{"formula": "Ga6Pt4Ca", "sg": "P-6m2, no. 187", "xc": "r²SCAN", "real part of the relative permittivity at 633 nm": -13, "ε2 at 633 nm": 16}
{"formula": "film of Ag(111) on wolframite-structured MgWO4(010)", "xc": "r2SCAN+rVV10 with HSE06 band edges", "n-type Schottky barrier height [eV]": 1.05}
{"formula": "amorphous Y37Hf33Zr30 oxide", "xc": "r2SCAN with HSE06's shift", "remark": "a learned potential made the glass", "calculated Tauc gap energy ET [eV]": 5.270, "refractive index at 633 nm": 2.078}
{"formula": "Ge4Sn2S4TeSe", "sg": "Cm, no. 8", "case": "-1.5% biaxial strain parallel to (001)", "xc": "PBEsol", "strain-induced change in total energy [meV per atom]": 3.577, "direction-averaged in-plane stress σip (positive for tension) [GPa]": -1.784}